First-principles data

Formula, Space group, Method, Result
Na4Al3Ge3O12I, P-43n, r2SCAN, EFG V_zz (Na) 0.58 ×10²¹ V/m²; EFG asymmetry (Na) 0.00; absolute value of eQV_zz/h at the sodium nucleus 1.47 MHz; max. NQR freq. (Na) 0.735 MHz; EFG V_zz (Al) 0.018 ×10²¹ V/m²; EFG asymmetry (Al) 0.00
Sc4PdAg2Al, R-3m, r2SCAN, EFG V_zz (Pd) 1.28 ×10²¹ V/m²; EFG asymmetry (Pd) 0.00; absolute value of eQV_zz/h at the palladium nucleus 20.4 MHz; max. NQR freq. (Pd) 6.13 MHz; EFG V_zz (Ag) 0.92 ×10²¹ V/m²; EFG asymmetry (Ag) 0.00
SrAgCrSe3, P21/m, r2SCAN, EFG V_zz (Ag) 2.95 ×10²¹ V/m²; EFG asymmetry (Ag) 0.68; EFG V_zz (Sr) 1.66 ×10²¹ V/m²; EFG asymmetry (Sr) 0.26; absolute value of eQV_zz/h at the strontium nucleus 12.2 MHz; max. NQR freq. (Sr) 2.03 MHz
W2CoRh, I4/mmm, r2SCAN, EFG V_zz (Rh) -2.60 ×10²¹ V/m²; EFG asymmetry (Rh) 0.00
Rh2SnAs, P21/c, r2SCAN, EFG V_zz (Sn) 11.9 ×10²¹ V/m²; EFG asymmetry (Sn) 0.74; EFG V_zz (As) -9.13 ×10²¹ V/m²; EFG asymmetry (As) 0.20; absolute value of eQV_zz/h at the arsenic nucleus 68.6 MHz; max. NQR freq. (As) 34.5 MHz
C19H14FN3O3, P-1, r²SCAN+rVV10, EFG V_zz (F) 27.2 ×10²¹ V/m²; EFG asymmetry (F) 0.18
NbPd12Cu6, R-3, r2SCAN, EFG V_zz (Nb) -1.63 ×10²¹ V/m²; EFG asymmetry (Nb) 0.00; absolute value of eQV_zz/h at the niobium nucleus 12.6 MHz; max. NQR freq. (Nb) 2.10 MHz; EFG V_zz (Cu) 0.80 ×10²¹ V/m²; EFG asymmetry (Cu) 0.63
LaPd5Ga2, Immm, r2SCAN, EFG V_zz (La) -3.25 ×10²¹ V/m²; EFG asymmetry (La) 0.93; absolute value of eQV_zz/h at the lanthanum nucleus 16.2 MHz; max. NQR freq. (La) 3.14 MHz; EFG V_zz (Ga) 4.88 ×10²¹ V/m²; EFG asymmetry (Ga) 0.52
ZrPd2Pt5, I4/mmm, r2SCAN, EFG V_zz (Zr) -1.66 ×10²¹ V/m²; EFG asymmetry (Zr) 0.00; absolute value of eQV_zz/h at the zirconium nucleus 7.08 MHz; max. NQR freq. (Zr) 2.12 MHz; EFG V_zz (Pd) 1.19 ×10²¹ V/m²; EFG asymmetry (Pd) 0.00
CaCuAuGa2, I-4m2, r2SCAN, EFG V_zz (Ca) -0.22 ×10²¹ V/m²; EFG asymmetry (Ca) 0.00; absolute value of eQV_zz/h at the calcium nucleus 0.213 MHz; max. NQR freq. (Ca) 0.046 MHz; EFG V_zz (Cu) 0.38 ×10²¹ V/m²; EFG asymmetry (Cu) 0.00
La2Rh4ZnGa3, P-4m2, r2SCAN, EFG V_zz (La) 0.79 ×10²¹ V/m²; EFG asymmetry (La) 0.19; absolute value of eQV_zz/h at the lanthanum nucleus 3.94 MHz; max. NQR freq. (La) 0.842 MHz; EFG V_zz (Zn) 0.76 ×10²¹ V/m²; EFG asymmetry (Zn) 0.00
SrPF, Cmcm, r2SCAN, EFG V_zz (F) 0.87 ×10²¹ V/m²; EFG asymmetry (F) 0.11
ScMnRu2C, P4/mmm, r2SCAN, EFG V_zz (C) -0.40 ×10²¹ V/m²; EFG asymmetry (C) 0.00
In10SnS14, Pm, r2SCAN, EFG V_zz (Sn) -6.04 ×10²¹ V/m²; EFG asymmetry (Sn) 0.53
Ti2V, P21/m, r2SCAN, EFG V_zz (V) -1.39 ×10²¹ V/m²; EFG asymmetry (V) 0.98; absolute value of eQV_zz/h at the vanadium nucleus 1.75 MHz; max. NQR freq. (V) 0.337 MHz
hcp Kr, P63/mmc, r²SCAN+rVV10, EFG V_zz (Kr) 0.00 ×10²¹ V/m²
C19H14IN, P-1, r²SCAN+rVV10, EFG V_zz (N) -4.79 ×10²¹ V/m²; EFG asymmetry (N) 0.19; absolute value of eQV_zz/h at the nitrogen nucleus 2.37 MHz; max. NQR freq. (N) 1.89 MHz; EFG V_zz (I) 107 ×10²¹ V/m²; EFG asymmetry (I) 0.14
CaCoAs2, P4/nmm, r2SCAN, EFG V_zz (Ca) -0.96 ×10²¹ V/m²; EFG asymmetry (Ca) 0.31; absolute value of eQV_zz/h at the calcium nucleus 0.951 MHz; max. NQR freq. (Ca) 0.202 MHz; EFG V_zz (Co) 1.83 ×10²¹ V/m²; EFG asymmetry (Co) 0.26
CuMnPu2O8, Cmmm, r²SCAN+U, EFG V_zz (Cu) -7.92 ×10²¹ V/m²; EFG asymmetry (Cu) 0.98; absolute value of eQV_zz/h at the copper nucleus 42.1 MHz; max. NQR freq. (Cu) 24.2 MHz; EFG V_zz (Mn) -3.61 ×10²¹ V/m²; EFG asymmetry (Mn) 0.47
SrAg2Si2, P4/nmm, r2SCAN, EFG V_zz (Sr) 2.20 ×10²¹ V/m²; EFG asymmetry (Sr) 0.00; absolute value of eQV_zz/h at the strontium nucleus 16.2 MHz; max. NQR freq. (Sr) 2.70 MHz
Y8CO4N3, R-3m, r2SCAN, EFG V_zz (C) 0.29 ×10²¹ V/m²; EFG asymmetry (C) 0.00; EFG V_zz (N) 0.68 ×10²¹ V/m²; EFG asymmetry (N) 0.81; absolute value of eQV_zz/h at the nitrogen nucleus 0.334 MHz; max. NQR freq. (N) 0.318 MHz
YZrNi2P2, P63/mmc, r2SCAN, EFG V_zz (Ni) 1.98 ×10²¹ V/m²; EFG asymmetry (Ni) 0.00; absolute value of eQV_zz/h at the nickel nucleus 7.77 MHz; max. NQR freq. (Ni) 3.89 MHz; EFG V_zz (P) -0.79 ×10²¹ V/m²; EFG asymmetry (P) 0.00
La3PdSi3, C2/m, r2SCAN, EFG V_zz (Pd) 17.5 ×10²¹ V/m²; EFG asymmetry (Pd) 0.18; absolute value of eQV_zz/h at the palladium nucleus 280 MHz; max. NQR freq. (Pd) 83.4 MHz
Cs2LiLuAs2, Ibam, r²SCAN+rVV10, EFG V_zz (Cs) -3.16 ×10²¹ V/m²; EFG asymmetry (Cs) 0.16; absolute value of eQV_zz/h at the cesium nucleus 0.262 MHz; max. NQR freq. (Cs) 0.056 MHz; EFG V_zz (Li) 0.097 ×10²¹ V/m²; EFG asymmetry (Li) 0.39